Q: What does r²SCAN with spin–orbit coupling give for Ba2 H2 Se1 in P-3m1?
A: The valence spin splitting is 0.00 meV, the valence spin splitting coefficient α is 0.00 eV Å, the conduction spin splitting is 0.00 meV and the conduction spin splitting coefficient α is 0.00 eV Å.